DFT results

Task: estimate the r2SCAN+U result for Al2Si2O7 (space group C2/c).
Answer: four-phonon contribution to the total scattering rate of heat-carrying phonons at 300 K (BTE, r2SCAN+U) 7.7 % and gain in phonon thermal conductivity at 300 K with a single isotope per element (r2SCAN with a Hubbard U) 0.3 %

Q: What does r2SCAN+U give for NaPb2Zn2V3O12 (space group I4_1/acd, No. 142) (temperature: 300)?
A: The four-phonon contribution to the total scattering rate of heat-carrying phonons at 300 K (BTE, r2SCAN+U) is 14.2 % and the mean free path at which the normalized cumulative κ_ph reaches 0.5 at 300 K in r²SCAN+U BTE calculations is 5.0 nm.